Calculated properties

intermetallic NaCaBi (space group P6₃/mmc) by PBE -> E_f -0.68 eV per atom